Mg3RhGa2 (Immm), (001) slab, 7.7 Å thin film by PBEsol+DMFT → electronic heat capacity coefficient 8.598 mJ/(mol K²)
MgHfRhCu (F-43m) by DFT-r2SCAN → hull distance 75 meV per atom, cohesive energy per atom 4.81 eV atom⁻¹, density of states at the Fermi energy 0.62 per eV per atom, Sommerfeld constant without mass enhancement 5.80 mJ/(mol K²), ρ_calc 9.61 g/cm^3, formation energy E_f calculated with spin–orbit coupling (SOC) -0.458 eV atom⁻¹
CaNb3O6 (Immm) by DFT-r2SCAN → phonon entropy at 50 K 7 J/(mol K), phonon entropy at 100 K 36 J/(mol K), phonon entropy at 200 K 113 J/(mol K), phonon entropy at 298 K 182 J/(mol K), phonon entropy at 600 K 334 J/(mol K), phonon entropy at 1000 K 456 J/(mol K)
6H-ZnSe (P63mc) by DFT-r2SCAN → phonon entropy at 50 K 9.2 J/(mol K), phonon entropy at 100 K 26.2 J/(mol K), phonon entropy at 200 K 53.6 J/(mol K), phonon entropy at 298 K 72.0 J/(mol K), phonon entropy at 600 K 106.0 J/(mol K), phonon entropy at 1000 K 131.2 J/(mol K) [measured: ZnSe (α, F-43m): standard entropy = 68.1 J/(mol K) (298.15 K, Knudsen effusion)]
Cu8Zn2Al (Immm) by DFT-r2SCAN → hull distance 82 meV per atom, cohesive energy per atom 3.47 eV atom⁻¹, density of states at the Fermi energy 0.32 per eV per atom, Sommerfeld constant without mass enhancement 8.2 mJ/(mol K²), ρ_calc 7.93 g/cm^3
Ta2Nb3W (Cmmm) by DFT-r2SCAN → hull distance 34 meV per atom, cohesive energy per atom 7.20 eV atom⁻¹, density of states at the Fermi energy 1.16 per eV per atom, Sommerfeld constant without mass enhancement 16.44 mJ/(mol K²), ρ_calc 12.95 g/cm^3, formation energy E_f calculated with spin–orbit coupling (SOC) -0.002 eV atom⁻¹
RuSi (C2/m) by PBEsol+DMFT → electronic heat capacity coefficient 6.058 mJ/(mol K²)
KTc2Cl11 (P-1) by r2SCAN+rVV10 → hull distance 28 meV per atom, cohesive energy per atom 3.16 eV atom⁻¹, density of states at the Fermi energy 0.50 per eV per atom, Sommerfeld constant without mass enhancement 16.7 mJ/(mol K²), ρ_calc 3.03 g/cm^3
Ru2Zn6Ge (C2/m) by DFT-r2SCAN → hull distance 97 meV per atom, cohesive energy per atom 2.91 eV atom⁻¹, density of states at the Fermi energy 0.39 per eV per atom, Sommerfeld constant without mass enhancement 8.28 mJ/(mol K²), ρ_calc 8.90 g/cm^3
V3MoSi2 (Fmm2), at the lattice parameters of Ta3MoSi2 by PBEsol+DMFT → electronic heat capacity coefficient 30.516 mJ/(mol K²)
CaZnUO5 (P21/m) by PET-OMat, harmonic, at constant volume, on a structure that the potential relaxed and DFT didn't → harmonic vibrational heat capacity at T = 298 K using a machine-learning force field (MLFF) 162.4 J/(mol K)
HgTaHS2 (P-6m2), element: Ta by a learned potential, harmonic, at constant volume, without any electrons' part, on a structure that the potential relaxed and DFT didn't → harmonic vibrational heat capacity at T = 298 K using a machine-learning force field (MLFF) 93.0 J/(mol K)